Calculated properties

Compound; Space group; Theory; Result
W2MoO9; P-3m1; PET-OMat-S (machine-learned potential); "unit-cell volume 170.3 Å³; number of atoms in the cell 12; volume per atom 14.19 Å³"
SrCs2GeO4; Pmn21; r²SCAN; unit-cell volume (16 atoms) 357.4 Å³
zinc-blende SiGe; F-43m; r²SCAN; unit-cell volume (8 atoms) 170.4 Å³
ZnAu2Al; P4/mmm; MACE-MPA-0 (machine-learned potential); "unit-cell volume 65.31 Å³; number of atoms in the cell 4"
scandium silver selenide (ScAgSe2); R-3m; rVV10; "unit-cell volume (hexagonal axes) 272.0 Å³; number of atoms in the cell 12"
lanthanum gadolinium scandium oxide (LaGdSc2O6); Pmn21; PBE; "unit-cell volume 263.2 Å³; number of formula units Z 2; volume per atom 13.16 Å³"
Rh2NiAl4 intermetallic; R-3m; HSE06; "unit-cell volume (hexagonal axes) 295.4 Å³; number of atoms in the cell 21"
B2 TlMg; -; PBEsol; unit-cell volume (2 atoms) 47.34 Å³